Calculated properties

Within PBE+D3, fluorite CdF2 in Fm-3m is found to have a static dielectric constant of 9.1. Experimentally, it has a static permittivity of 8.33 (fluorite, 298 K).
triclinic Ce1 Cl8 Cu1 K2 in P-1, No. 2 was studied in r2SCAN+U+rVV10, where its quadrupole coupling size (Cu) equals 65.6 MHz and its highest NQR line (Cu) equals 32.8 MHz.
The point defect F_{i} in triclinic Ba4 F17 La3 in P1, No. 1 was studied in HSE06, where its transition level above valence band (0/-1) equals 0.99 eV and its transition level below conduction band (0/-1) equals 7.28 eV.
monoclinic Ca5 N6 Si2 in C2/m, No. 12 was studied in r2SCAN, where its rms displacement at 298 K (Ca, a) equals 0.097 Å, its rms displacement at 298 K (Ca, b) equals 0.099 Å, its rms displacement at 298 K (Ca, c) equals 0.088 Å, its rms displacement at 298 K (Si, a) equals 0.067 Å, its rms displacement at 298 K (Si, b) equals 0.070 Å and its rms displacement at 298 K (Si, c) equals 0.066 Å.
Within r2SCAN+rVV10, monoclinic Ge1 Lu1 Rb1 Se3 in P2_1/m, No. 11 is found to have a field gradient Vzz (Rb) of -3.60 ×10²¹ V/m², a field gradient's asymmetry (Rb) of 0.39, a quadrupole coupling size (Rb) of 11.6 MHz, a highest NQR line (Rb) of 5.95 MHz, a field gradient Vzz (Lu) of 0.94 ×10²¹ V/m² and a field gradient's asymmetry (Lu) of 0.73.
Ba2InGe3 in Cm was studied in r2SCAN, where its plasma frequency equals 2.95 eV, its rms Fermi velocity equals 4.86 ×10⁵ m/s, its resistivity times mean free path equals 28.8 ×10⁻¹⁶ Ω m², its lowest plasma frequency equals 2.70 eV, its highest plasma frequency equals 3.29 eV and its resistivity times mean free path along best axis equals 24.4 ×10⁻¹⁶ Ω m².
Within HSE06, trigonal Br6 Li2 Th1 in P-31m, No. 162 is found to have a calculated layer band gap of 5.56 eV.
Within r2SCAN+SOC, hole-type charge carriers in orthorhombic Hg1 Mg3 S4 in Pmn2_1, No. 31 is found to have a Seebeck coefficient at 600 K (doping 1e+18 per cm³) of 746 μV/K, a Seebeck coefficient at 600 K (doping 1e+19 per cm³) of 548 μV/K, a Seebeck coefficient at 600 K (doping 1e+20 per cm³) of 352 μV/K and a Seebeck coefficient at 600 K (doping 1e+21 per cm³) of 170 μV/K.
Within HSE06, tetragonal Se4 Sn1 Zn2 in I-42m, No. 121 is found to have a volume of 26.2 Å³ per atom.
Within r2SCAN+U, rhombohedral Cr3 Mg3 O8 in R-3m, No. 166 is found to have a shear modulus of 81.8 GPa, a Young's modulus of 213 GPa, a Poisson ratio of 0.30, a density of 4.09 g/cm³, a hydrostatic bulk modulus of 178 GPa and a universal anisotropy index of 0.66.
orthorhombic P4 Pd4 Y3 in Immm, No. 71 was studied in r2SCAN, where its wavelength (dip in reflectance) equals 720 nm and its reflectance (dip in reflectance) equals 38 %.
Within r2SCAN+rVV10, NaLaZnTe3 in Cmcm is found to have a quadrupole coupling size (La) of 28.5 MHz, a highest NQR line (La) of 6.10 MHz, a field gradient Vzz (Zn) of -2.65 ×10²¹ V/m², a field gradient's asymmetry (Zn) of 0.55, a quadrupole coupling size (Zn) of 7.82 MHz and a highest NQR line (Zn) of 2.23 MHz.
Within r2SCAN, the (100) face of orthorhombic dibarium silicide (Ba2Si) in Pnma, No. 62 (Ba-terminated, with Ba beneath) is found to have a calculated gap at face of 0.16 eV.
RbTl2NbO4 in Pmn21 was studied in r2SCAN+rVV10, where its exfoliation energy equals 14.4 meV/Å², its exfoliation energy equals 43 meV/atom, its exfoliation energy from a better stacking equals 15.6 meV/Å² and its layer ionisation energy equals 5.28 eV.
Within r2SCAN+U, a triclinic O24 Sc7 V9(10-1) slab in P1, No. 1 (Sc-terminated, with Sc2O5 beneath, from the bulk band edges) is found to have a surface ionization energy of 3.59 eV.
MgBeSe2 in Cm was studied in r2SCAN, where its elastic constant (C46) equals 8.1 GPa.
cubic Ca1 I8 Li6 in Fm-3m, No. 225 was studied in r2SCAN+rVV10, where its mean electron effective mass equals 0.97 electron masses.
orthorhombic Mg1 O5 V2 in Cmcm, No. 63 (absolute temperature 300 K) was studied in r2SCAN+U, where its lattice thermal conductivity equals 6.5 W/(m K), its isotopically pure lattice thermal conductivity equals 6.5 W/(m K), its lattice thermal conductivity in 100 nm grains equals 4.3 W/(m K), its lattice thermal diffusivity equals 2.7 mm²/s, its isochoric heat capacity equals 2.37 MJ/(m³ K) and its heat capacity weighted anharmonic linewidth percent of frequency equals 2.6.
tetragonal Ca1 Co1 Fe1 Si2 in I-4m2, No. 119 was studied in r2SCAN, where its resistivity times mean free path along worst axis equals 32.1 ×10⁻¹⁶ Ω m².
layered perovskite K2MgF4 was studied in r2SCAN, where its mean Bader charge (K) equals 0.89 e, its mean Bader charge (Mg) equals 1.79 e and its mean Bader charge (F) equals -0.89 e.
TmAu(110) [Pm-3m] deposited on HfGe2(010) [Cmcm] was studied in r2SCAN+rVV10, where its work of separation equals 2.55 J/m², its shortest distance across equals 2.70 Å and its contact potential equals -1.64 eV.
Cr(BF4)F in C2/c was studied in r2SCAN+U, where its Curie Weiss temperature equals 8.4 K.
Within PBEsol, tetragonal As1 Nb1 Sn1 in P4/nmm, No. 129 (lattice parameters set to NbGeAs values) is found to have a density of states within about 0.2 eV of the Fermi level of 0.290 states/eV per atom.
Within r2SCAN, orthorhombic Al1 Ge1 O5 Y1 in Pbam, No. 55 is found to have a gap slope with pressure of 32.7 meV/GPa, a calculated gap slope with log volume of -6.40 eV, a calculated least direct gap slope with log volume of -6.40 eV and a hydrostatic bulk modulus of 196 GPa.
tetragonal Al4 Ni1 Sc2 Si2 in I4/mmm, No. 139 was studied in r2SCAN, where its elastic constant (C11) equals 200 GPa, its elastic constant (C12) equals 57.1 GPa, its elastic constant (C13) equals 61.2 GPa, its elastic constant (C33) equals 227 GPa, its elastic constant (C44) equals 62.5 GPa and its elastic constant (C66) equals 71.2 GPa.
Within r2SCAN, tetragonal Ag1 C1 La2 Os1 in P4/mmm, No. 123 is found to have a permittivity at 633 nm (ε1) of -5.6 and a permittivity at 633 nm (ε2) of 19.
Within r2SCAN, the 119Sn Mössbauer resonance in hexagonal Al3 Fe1 Sn2 Zr3 in P-62m, No. 189 is found to have an isomer shift against CaSnO3 or SnO2 (Sn) of 1.61 mm/s, a quadrupole splitting (Sn) of 0.64 mm/s, a field gradient Vzz (Sn) of -7.68 ×10²¹ V/m² and a field gradient's asymmetry (Sn) of 0.00.
Within PET-OMAD-S (machine-learned potential), RbCdBiBr6 in P312 is found to have a shear modulus (Hill average) of 4.12 GPa, a Young's modulus (Hill average) of 11.01 GPa, an elastic constant C11 of 24.84 GPa, an elastic constant C12 of 14.59 GPa, an elastic constant C13 of 8.60 GPa and an elastic constant C33 of 9.11 GPa.
tetragonal Au3 Ge4 In1 La2 in P-4m2, No. 115 was studied in r2SCAN, where its electrons per atom (filled shells, La 5d) equals 2.1, its band centre from the Fermi level (filled shells, La 5d) equals -3.01 eV, its electrons per atom (filled shells, La 4f) equals 0.2, its band centre from the Fermi level (filled shells, La 4f) equals -1.77 eV, its electrons per atom (filled shells, Au 5d) equals 9.5 and its band centre from the Fermi level (filled shells, Au 5d) equals -5.64 eV.
orthorhombic Hg1 Se2 Zn1 in Pmn2_1, No. 31 was studied in r2SCAN+SOC, where its r2SCAN gap with the coupling equals 0.32 eV.
monoclinic Cr1 Se6 Ta2 in C2/m, No. 12 was studied in r2SCAN+rVV10, where its exfoliation energy equals 20.4 meV/Å², its exfoliation energy equals 73 meV/atom, its exfoliation energy from a better stacking equals 21.7 meV/Å², its layer states at Fermi level equals 0.26 per eV per atom and its layer work function equals 4.98 eV.
tetragonal Ru1 Sn3 Sr1 in I4mm, No. 107 was studied in r2SCAN, where its interband ε2 (3 eV) equals 11 and its interband ε2 (5 eV) equals 8.5.